Simulation summary

crystal  space group  method  remark  ΔHf [eV per atom]
AlGa₇Sr₂  P-4m2, #115  r2SCAN meta-GGA  -  -0.5
Na2B12H12  P21/c  r2SCAN meta-GGA  -  -0.4
LiBiUS4  Imma  r2SCAN+rVV10  -  -1.2
Pd₃SeS₅  P3m1, #156  r2SCAN+D3(BJ)  -  -0.3
WTa₃As₄  Cm, #8  DFT-LDA  doubtful: it includes the strain energy of another functional's geometry  -0.4
Mo₅VSi₂  P-4m2, #115  r2SCAN meta-GGA  -  -0.4
Ca₃Sr₂O₅  C2/m, #12  r2SCAN meta-GGA  -  -3.1
PtSe2  Pa-3  rMS-RPBEl  -  -0.1